{"compound": "CaLa3Ru", "space_group": "No. 1", "method": "r2SCAN meta-GGA", "ΔE_f [eV per atom]": -0.18}
{"compound": "ZrTeS4", "space_group": "No. 12", "method": "r²SCAN+rVV10", "energy above the convex hull [meV atom⁻¹]": 104, "cohesive energy [eV per atom]": 4.32, "crystallographic density D_x [g/cm3]": 4.03, "formation energy with SOC [eV per atom]": -0.848}
{"compound": "cubic strontium disilicide", "method": "r2SCAN meta-GGA", "remark": "without LO-TO splitting", "highest phonon wavenumber at q = 0 (without LO–TO splitting) [cm⁻¹]": 408}
{"compound": "NbVMo2", "space_group": "No. 216", "method": "HSE06 hybrid DFT", "lowest zone-center optical phonon frequency (negative if imaginary) [cm⁻¹]": 219.6}